First-principles data

Crystal; Space group; Functional; Result
Ir(SO4)2; C2/m; r2SCAN+rVV10; "effective mass m_n* for electrons 28° away from the c axis 6.9 m₀; electron mass 11° off the [101] direction 10 m₀; electron m* (∥ b) 19 m₀"
Sc3Mg3Rh2; P-62m; r2SCAN; "width of the photon-energy range with hyperbolic dispersion 0.00 eV; interband ε_2 averaged over 800–2500 nm 42"
BaZnGe; P6_3/mmc; HSE06 + SOC; "S (undoped, 300 K) -2 μV K⁻¹; S (undoped, 600 K) -2 μV K⁻¹; S (undoped, 900 K) -1 μV K⁻¹"
Cu3Zn2; R-3m; r2SCAN; mean atomic volume 12.3 Å³ per atom